NiV3Zr2 in R-3m, rhombohedral | DFT-r2SCAN | nearest-neighbour V–V distance 2.53 Å | nearest-neighbour V–Ni distance 2.60 Å | nearest-neighbour Zr–Ni distance 2.97 Å
Au2PtY in Cmcm, orthorhombic | DFT-r2SCAN | L* value 78 | a* -1 | b* coordinate in CIELAB colour space 0.00 | CIELAB chroma 1
Ga3NiRh2Zr3 in P-62m, hexagonal | DFT-r2SCAN | Ga NQCC (absolute value) 14.8 MHz | maximum gallium nuclear quadrupole resonance (NQR) frequency 8.06 MHz
Os3Ru on an a-Al2O3 substrate | r2SCAN with HSE06 band edges (remark: a learned potential made the glass; doubtful) | hole barrier height 3.85 eV